Calculated properties

We ran PET-OMat-S (machine-learned potential) on FeCoSi2 (P21) and found that its unit cell volume (8 atoms) is 87.44 Å³.